{"formula": "TiVW", "sg": "P4/nmm", "xc": "r²SCAN", "volume-normalized absorption cross section of a small nanosphere in water (400–700 nm) [μm²/μm³]": 13, "volume-normalized absorption cross section of a small nanosphere in water (700–1350 nm) [μm²/μm³]": 4.3}
{"formula": "NdPt2Si2", "sg": "P4/nmm", "xc": "r²SCAN", "volume-normalized absorption cross section of a small nanosphere in water (400–700 nm) [μm²/μm³]": 20, "volume-normalized absorption cross section of a small nanosphere in water (700–1350 nm) [μm²/μm³]": 7.5}
{"formula": "Ca3Pt2Ag", "sg": "Cmmm", "xc": "r²SCAN", "volume-normalized absorption cross section of a small nanosphere in water (400–700 nm) [μm²/μm³]": 31, "volume-normalized absorption cross section of a small nanosphere in water (700–1350 nm) [μm²/μm³]": 4.3}
{"formula": "Pd4Au5Zn", "sg": "P4/mmm", "xc": "r²SCAN", "volume-normalized absorption cross section of a small nanosphere in water (400–700 nm) [μm²/μm³]": 20, "volume-normalized absorption cross section of a small nanosphere in water (700–1350 nm) [μm²/μm³]": 4.3}
{"formula": "WCrRh6", "sg": "P4/mmm", "xc": "r²SCAN", "volume-normalized absorption cross section of a small nanosphere in water (400–700 nm) [μm²/μm³]": 7.0, "volume-normalized absorption cross section of a small nanosphere in water (700–1350 nm) [μm²/μm³]": 2.8}
{"formula": "Ti2MnGa", "sg": "P4/mmm", "xc": "r²SCAN", "volume-normalized absorption cross section of a small nanosphere in water (400–700 nm) [μm²/μm³]": 7.2, "volume-normalized absorption cross section of a small nanosphere in water (700–1350 nm) [μm²/μm³]": 3.0}
{"formula": "Zr6N5", "sg": "C2/m", "xc": "r²SCAN", "volume-normalized absorption cross section of a small nanosphere in water (400–700 nm) [μm²/μm³]": 21, "volume-normalized absorption cross section of a small nanosphere in water (700–1350 nm) [μm²/μm³]": 3.7}
{"formula": "TiFeSi2", "sg": "Pbam", "xc": "r²SCAN", "volume-normalized absorption cross section of a small nanosphere in water (400–700 nm) [μm²/μm³]": 12, "volume-normalized absorption cross section of a small nanosphere in water (700–1350 nm) [μm²/μm³]": 5.1}